silver bismuth disulfide (R-3m, no. 166) was studied in r²SCANh, where its magnetic moment per atom equals 0.00 μB per atom.
BeZrTe (I4/mmm) was studied in r²SCAN+rVV10, where its magnetic moment per atom equals 0.00 μB per atom.
Within r2SCAN, Cu1 Fe2 O8 Sr3 (P4/mmm, no. 123) is found to have a formation energy per atom of -2.11 eV/atom.
NbVOCl5 (Cc) was studied in PBE, where its calculated minimum vertical gap between the valence and conduction bands equals 0.13 eV.